Computed values

1. GaAlAsBi [I2₁2₁2₁]: PET-OMAD-S (machine-learned potential) volume of the conventional unit cell 430.1 Å³, number of formula units Z 4
2. indium aluminum arsenide InAl₂As₃ [I-4m2]: PET-OMAD-S (machine-learned potential) volume of the conventional unit cell 294.6 Å³, number of atoms in the cell 12, volume per atom 24.55 Å³
3. Co3CdN [Pm-3m]: r²SCAN volume of the conventional unit cell 56.04 Å³, number of atoms in the cell 5, volume per atom 11.21 Å³
4. Ni3Pd3Sn2 [Pmm2]: r²SCAN volume of the conventional unit cell 115.4 Å³, number of atoms in the cell 8
5. radium bismuth oxide RaBi₂O₆ [P-31m]: LAK volume of the conventional unit cell (9 atoms) 166.8 Å³, volume per atom 18.54 Å³
6. CrCl3 [C2/m]: rev-vdW-DF2 volume of the conventional unit cell (Z = 4) 351.3 Å³
7. indium tantalum molybdenum sulfide In₂TaMoS₄ [P-6m2]: rev-vdW-DF2 volume of the conventional unit cell 164.2 Å³, number of formula units Z 1
8. TmFe₂In intermetallic [Fm-3m]: GGA-PBEsol volume of the conventional unit cell 260.6 Å³, number of formula units Z 4, volume per atom 16.29 Å³
9. Hg₄SSeTe₂ [I-42m]: GGA-PBEsol volume of the conventional unit cell 490.4 Å³, number of formula units Z 2, volume per atom 30.65 Å³
10. LiMg2AlF8 [P-421m]: r²SCAN volume of the conventional unit cell (24 atoms) 248.2 Å³, volume per atom 10.34 Å³
11. antiperovskite Sc₃BIn: DFT-LDA volume of the conventional unit cell (Z = 1) 96.11 Å³
12. ordered Mg₀.₂Hg₀.₈S [R3m]: mBEEF volume of the conventional unit cell (hexagonal axes, 30 atoms) 763.3 Å³
13. lanthanum osmium germanide LaOsGe₃ [I4mm]: r²SCAN volume of the conventional unit cell (10 atoms) 201.8 Å³
14. Sc₂AuIn intermetallic [P4/mmm]: r²SCAN volume of the conventional unit cell (Z = 1) 83.85 Å³
15. Si₃CGe₂ [Imm2]: SevenNet-l3i5 (machine-learned potential) (remark: doubtful: it relaxed to a cell whose proportions differ from the given one's by over 8%) volume of the conventional unit cell (12 atoms) 208.8 Å³, volume per atom 17.40 Å³
16. Heusler SnRu₂Hf [Fm-3m]: GGA-PBEsol volume of the conventional unit cell 257.9 Å³, number of formula units Z 4
17. C₅H₇ON₃S·3H₂O [P-1]: r²SCAN+rVV10 volume of the conventional unit cell 457.6 Å³, number of formula units Z 2, volume per atom 8.800 Å³
18. Ge₅C₇ [P3m1]: GFN1-xTB (tight binding) volume of the conventional unit cell (12 atoms) 139.7 Å³
19. chalcopyrite GaCuSe₂: r²SCAN volume of the conventional unit cell 349.0 Å³, number of atoms in the cell 16
20. Cd₃GeTe₄ [P-43m]: r²SCAN volume of the conventional unit cell (Z = 1) 288.8 Å³, volume per atom 36.10 Å³
21. radium magnesium calcium selenide Ra₂MgCaSe₄ [P2/m]: GGA-PBEsol volume of the conventional unit cell 239.5 Å³, number of formula units Z 1
22. LaAgAu intermetallic [Pnma]: r²SCAN volume of the conventional unit cell 289.9 Å³, number of atoms in the cell 12, volume per atom 24.16 Å³
23. cadmium zinc sulfide CdZnS₂ [P-4m2]: GGA-PBEsol volume of the conventional unit cell 87.47 Å³, number of formula units Z 1
24. zirconium ruthenium silicide Zr₂RuSi₃ [P6₃/mmc]: HSE volume of the conventional unit cell 181.6 Å³, number of formula units Z 2